Computed values

Al1 As1 O3 in #148 | r2SCAN+rVV10, harmonic, at constant volume | molar heat capacity at constant volume at 298 K (harmonic, r²SCAN) 85.5 J/(mol K)
Ca1 Ga6 In1 in #25 | r2SCAN | energy above hull (E_hull) 90 meV/atom | cohesive energy per atom 2.86 eV per atom | D(E_F) 0.29 per eV per atom | bare linear specific-heat coefficient γ_b 5.44 mJ/(mol K²) | crystallographic density D_x 5.78 g cm⁻³